First-principles data

Crystal  Space group  System  Functional  Result
monoclinic S3SiSn  P2_1/c  evaluated at temperature T = 300 K  r2SCAN+rVV10  lattice thermal conductivity along the a axis 0.78 W m⁻¹ K⁻¹; κ_ph ∥ b 0.97 W m⁻¹ K⁻¹; lattice thermal conductivity along the c axis 2.3 W m⁻¹ K⁻¹
IrAsS  Pca21  at 300 K  r²SCAN  phonon thermal conductivity (κ_ph) 35 W m⁻¹ K⁻¹; κ_L (isotopically pure) 35 W m⁻¹ K⁻¹; lattice thermal conductivity of a polycrystal with 100 nm grains 13 W m⁻¹ K⁻¹; thermal diffusivity of the lattice 16 mm²/s; isochoric heat capacity per unit volume 2.22 MJ/(m³ K); mode-heat-capacity-weighted average anharmonic linewidth as a percentage of frequency 0.21